DFT results

When HfMn2Ni9 (P4/mmm) is calculated with r2SCAN, the magnetic moment per formula unit is 11.19 μB.

We ran r2SCAN on orthorhombic intermetallic Ru<sub>3</sub>Au<sub>5</sub> (Cmcm) (remark: the magnetic order is undecided) and found that its magnetic moment per formula unit is 0.00 μB.